Calculated properties

[r2SCAN+rVV10] ordered In0.875Al0.125Sb (No. 216): mean CLTE (100 K) = 2.7 ppm/°C, mean CLTE (200 K) = 4.6 ppm/°C, mean CLTE (300 K) = 5.2 ppm/°C, mean CLTE (400 K) = 5.3 ppm/°C, mean CLTE (500 K) = 5.4 ppm/°C, mean CLTE (700 K) = 5.5 ppm/°C
[r2SCAN] Cr2Pt8P (chromium platinum phosphide) (No. 123): C11 = 326 GPa, C12 = 206 GPa, C13 = 178 GPa, C33 = 333 GPa, C44 = 74.4 GPa, C66 = 128 GPa
[r2SCAN] MgAl4O7 (C2/c), (001) surface, ending in O over 2 O: height of occupied surface states above the valence-band maximum (VBM) = 1.32 eV, average surface stress (f_xx + f_yy)/2 (positive in tension) = 2.2 N/m
[rMS-RPBEl] CaMg5Se6 (calcium magnesium selenide) (No. 8) (remark: doubtful: it includes the strain energy of another functional's geometry): energy of mixing ΔE_mix (reference states: MgSe and CaSe, both in space group F-43m) = 15.83 meV atom⁻¹
[r2SCAN] InAlSe3 (indium aluminum selenide) (No. 169): mass per unit volume = 4.61 g/cc, energy relative to the most stable decomposition products = -16 meV atom⁻¹, atomisation energy per atom = 3.58 eV/atom
[r2SCAN with HSE06 band edges] DyBi2O4I (No. 123), Bi-site vacancy (VBi), defect formation energy minimized over growth conditions (remark: further charges may be stable): E_form (E_F at midgap) = 2.80 eV
[r2SCAN] intermetallic SrPtCuAl5 (No. 44): perceptual lightness L* = 80, a* = -1, CIELAB b* = -3, colour coordinate C* (CIELAB) = 3
[r2SCAN+rVV10 with HSE06 band edges] K2Te(111) [Fm-3m]/CuInS2(103) [I-42d] heterojunction, lattice match 2: valence band lineup (film measured from the substrate) = 0.381 eV, conduction band lineup (film measured from the substrate) = 1.97 eV